Computed values

| compound | space group | functional | result |
|---|---|---|---|
| Ag2PbSnO4 | P-6m2 | MACE-MPA-0 (machine-learned potential) | cell volume (8 atoms) 140.3 Å³ |
| Sr4In2Au6Sn3Ge5 | Fmm2 | PET-OMAD-S (machine-learned potential) | cell volume 1833 Å³; number of formula units Z 4 |
| Y2InN3 | C2/c | MACE-MPA-0+D3(BJ) (machine-learned potential) | cell volume 332.1 Å³; number of formula units Z 4; volume per atom 13.84 Å³ |
| orthorhombic CSiO4 | C222_1 | GGA-PBE | cell volume 253.4 Å³; number of formula units Z 4 |
| Ag2AuSn | Pmmn | GGA-PBEsol | cell volume (8 atoms) 146.0 Å³ |
| orthorhombic Ga2TaAsO8 | Cmmm | r²SCAN | cell volume (24 atoms) 244.4 Å³ |
| monoclinic cesium yttrium thorium sulfide Cs3Y2ThS6 | C2/m | r2SCAN+rVV10 | cell volume 698.2 Å³; number of formula units Z 2 |
| orthorhombic Sr5Ge2Te2 | Cmce | r2SCANh | cell volume (Z = 4) 1193 Å³ |
| monoclinic strontium scandium molybdenum oxide Sr2ScMoO6 | C2/m | r2SCAN+U | cell volume (Z = 2) 258.4 Å³; volume per atom 12.92 Å³ |
| tetragonal lead neodymium oxide PbNdO | P4/nmm | vdW-DF-cx | cell volume 134.6 Å³; number of formula units Z 2; volume per atom 22.44 Å³ |
| copper(II) aluminate spinel | - | r2SCANh | cell volume 523.6 Å³; number of atoms in the cell 56 |
| triclinic vanadium tantalum germanide VTaGe4 | P-1 | N12 | cell volume 89.63 Å³; number of atoms in the cell 6 |